Simulation summary

r²SCAN gives ThNi2P2 (I4/mmm) a net magnetic moment of 0.00 μB per formula unit.
HSE06 predicts that CdZnSe₂ (I4̄2d, No. 122) has a net magnetisation per formula unit of 0.00 μ_B.